First-principles data

We ran r²SCAN+rVV10 on amorphous B2O3-MgO-SiO2 (32.1 mol% MgO and 15.3 mol% SiO2, balance B2O3) (remark: a learned potential made the glass) and found that its optical dielectric constant is 2.32 and its static permittivity ε_s is 5.01.
When the (102) surface plane of tetragonal Pt2FeTi in I4/mmm is calculated with r2SCAN meta-GGA, the specific surface energy is 2.4 J m⁻².
When rhombohedral CdPd2La in R-3m is calculated with DFT (PBEsol), the lowest optical phonon frequency at Γ (imaginary shown as negative) is 72.70 cm⁻¹, the phonon-limited basal-plane resistivity at 300 K is 17.34 μΩ-cm, the phonon-limited resistivity along the c axis at 300 K is 49.98 μΩ-cm, the electron-phonon coupling strength λ is 0.416 and the conduction-electron mean free path at 300 K is 6.277 nm.
We ran r2SCAN meta-GGA on cubic IrHo in Pm-3m and found that its current spin polarization (I_maj − I_min)/(I_maj + I_min) is 0.00 %, its minimum plasma frequency over all directions is 3.85 eV, its plasma frequency maximized over polarization directions is 3.85 eV, its ρλ figure of merit is 25.9 10⁻¹⁶ Ω m², its ρλ figure of merit along the optimum axis is 25.9 10⁻¹⁶ Ω m² and its resistivity–mean free path product along the least favorable axis is 25.9 10⁻¹⁶ Ω m².
When 3R-TiLiS2 in R-3m is calculated with HSE06 hybrid DFT, the calculated band gap E_g is 1.5 eV.
We ran r2SCAN meta-GGA on V36Rh17C18Sb in P-6m2 and found that its compression modulus is 254 GPa.
When hexagonal ZnPdTm in P-62m is calculated with r2SCAN meta-GGA, the average QTAIM charge of Tm is 1.60 e, the average QTAIM charge of Pd is -1.42 e and the average QTAIM charge of Zn is -0.18 e.
We ran r2SCAN meta-GGA on tetragonal Ni6PdPt2 in P4_2/mnm and found that its lowest optical phonon frequency at Γ (imaginary shown as negative) is 67.45 cm⁻¹.
When rhombohedral Pu3CeTl4Se8 in R-3m is calculated with r²SCAN+rVV10, the absolute value of the spin moment μ_S at the Ce site (SOC included) is 1.00 μB and the absolute value of the spin moment μ_S at the Pu site (SOC included) is 4.66 μB.
When interstitial Tl in Tl2SiS3 in P-1 (in the growth that favours it most) is calculated with r²SCAN+rVV10 with HSE06 band edges, the formation energy ΔE_f with the Fermi level at the center of the bandgap is 0.89 eV.
We ran HSE06 hybrid DFT on a substitutional Bi impurity (Bi_Si) in Si and found that its (+1/0) CTL above the VBM is 1.10 eV and its (+1/0) CTL below the CBM is 0.04 eV. Experiment gives Si (Fd-3m) a defect level below the conduction band of 0.069 eV (for Bi, donor, ground state) and a defect level below the conduction band of 70 meV (for Bi, donor).
We ran PET-OMat-S (machine-learned potential) on tetragonal Al2BeSiN4 in I-42m (remark: without LO-TO splitting) and found that its highest-frequency Γ mode without LO–TO splitting is 790 cm⁻¹.